Formula; Symmetry; Case; Theory; Remark; Pair binding energy (Fermi level at the host's own trapped hole's level, isolated defects minus complex) [eV]
HfO2; Pca21; Zr on Hf's site next to interstitial O; DFT-HSE06; "the host may rearrange around Zr_Hf–O_i(+2); the host may rearrange around O_i(+2)"; -0.07